DFT results

orthorhombic Sc3BC3 (Cmcm) was studied in DFT (r2SCAN), where its E_hull equals 0.0 meV/atom, its E_coh equals 6.55 eV per atom, its electronic density of states at the Fermi level N(E_F) equals 0.17 per eV per atom, its bare electronic specific heat coefficient γ equals 2.73 mJ/(mol K²) and its mass density equals 3.50 g cm⁻³.
Within DFT (r2SCAN), tetragonal ZrTi2In (P4/mmm) is found to have an E_hull of 14 meV/atom, an E_coh of 4.58 eV per atom, an electronic density of states at the Fermi level N(E_F) of 0.70 per eV per atom, a bare electronic specific heat coefficient γ of 6.64 mJ/(mol K²) and a mass density of 6.32 g cm⁻³.
Within PBEsol+DMFT, the (110) surface of Nb8Rh (I4/mmm) (6.8 Å film) is found to have an electronic heat capacity coefficient of 29.349 mJ/(mol K²).
Within DFT (PBEsol), cristobalite-type PNO (I212121) is found to have a frequency of the lowest Γ-point optical mode (negative values denote imaginary frequencies) of 215.1 cm-1, a linear CTE α_avg (300 K) of 6.806 10⁻⁶/K, an average Grüneisen parameter at 300 K of 0.497, a heat capacity at constant pressure (300 K) of 42.33 J/(mol K) and a S_298.15 of 35.37 J/(mol K).
monoclinic ordered Ba0.5Sr0.5Mg2As2 (C2/m) was studied in PET-OMAD-S (machine-learned potential), where its linear CTE α_avg (300 K) equals 14.75 10⁻⁶/K, its average Grüneisen parameter at 300 K equals 1.354, its heat capacity at constant pressure (300 K) equals 119.60 J/(mol K) and its S_298.15 equals 170.55 J/(mol K).
trigonal CuNiInF6 (P-31c) was studied in r2SCAN+U, where its E_hull equals 136 meV/atom, its electronic density of states at the Fermi level N(E_F) equals 0.13 per eV per atom, its bare electronic specific heat coefficient γ equals 2.79 mJ/(mol K²) and its mass density equals 5.11 g cm⁻³.
Within DFT (r2SCAN), Nb4AlGeC2 (P-6m2) is found to have an E_hull of 46 meV/atom, an E_coh of 6.64 eV per atom, an electronic density of states at the Fermi level N(E_F) of 0.30 per eV per atom, a bare electronic specific heat coefficient γ of 5.76 mJ/(mol K²) and a mass density of 7.11 g cm⁻³.
La4Ir2I3 (P-3m1) was studied in a learned potential, harmonic, on a structure that the potential relaxed and DFT didn't, where its edge ratio ν_high/ν_low of the lowest-lying vibrational band gap predicted by an ML potential (1 for a gapless spectrum) equals 1, its zero-point energy from a machine-learned potential equals 16.6 meV/atom and its MLIP vibrational entropy S_vib at 298 K equals 433.8 J/(mol K).
FeCuGa2 (P4/mmm) (+1.2% uniaxial strain along [001]) was studied in PBEsol+DMFT, where its electronic heat capacity coefficient equals 28.348 mJ/(mol K²).
Within r2SCAN+rVV10, glassy Mg0.35Si0.3B0.27Al0.08O1.48 (remark: a learned potential made the glass) is found to have a vibrational entropy at 300 K of 1.73 k_B per atom and a ZPE of 101 meV/atom.
Within r2SCAN+U+rVV10, rhombohedral FeC4O4·2H2O (R-3) is found to have a S_vib at 50 K of 20 J/(mol K), a S_vib at 100 K of 61 J/(mol K), a S_vib at 200 K of 141 J/(mol K), a S_vib at 298 K of 208 J/(mol K), a S_vib at 600 K of 370 J/(mol K) and a S_vib at 1000 K of 519 J/(mol K).
monoclinic ZrCrFe (C2/m) was studied in DFT (r2SCAN), where its E_hull equals 107 meV/atom, its E_coh equals 4.61 eV per atom, its electronic density of states at the Fermi level N(E_F) equals 0.69 per eV per atom, its bare electronic specific heat coefficient γ equals 4.86 mJ/(mol K²) and its mass density equals 7.07 g cm⁻³.